Simulation summary

tetragonal Cu2 Mg1 Si1 Te4 [No. 121] | HSE06+SOC | undoped electrical conductivity over relaxation time along the a axis at 900 K: 0.0015 ×10¹⁸ per Ω m s | intrinsic electrical conductivity in the c direction divided by the relaxation time at 900 K: 0.0011 ×10¹⁸ per Ω m s